Simulation summary

crystal & space group & case & method & result \\
\hline
monoclinic AgPS₃ & C2/m, no. 12 & Ag 3d5/2 XPS peak & HSE & electron binding energy with the valence band edge E_v taken as zero 364.88 eV \\
triclinic Ca₂V₂O₇ & P1̄, no. 2 & O 1s XPS peak, reference: IrO2, in space group 136 & r²SCAN & electron binding energy with the valence band edge E_v taken as zero 527.78 eV; binding energy shift ΔE_B -2.22 eV; initial-state core-level shift -3.58 eV; core-hole screening contribution to the binding energy shift 1.36 eV \\
orthorhombic BiInO₃ & Pnma, no. 62 & Bi 4f XPS peak, reference: bismuth, in space group 166 & r²SCAN & electron binding energy with the valence band edge E_v taken as zero 157.32 eV; binding energy shift ΔE_B 0.32 eV; initial-state core-level shift -0.88 eV; core-hole screening contribution to the binding energy shift 1.20 eV \\
orthorhombic SiNF & Pmn2₁, no. 31 & N 1s XPS peak & HSE & electron binding energy with the valence band edge E_v taken as zero 395.17 eV \\
tetragonal Sr₂FeO₃Br & P4/nmm, no. 129 & O 1s XPS peak & r2SCAN+U & electron binding energy with the valence band edge E_v taken as zero 528.04 eV \\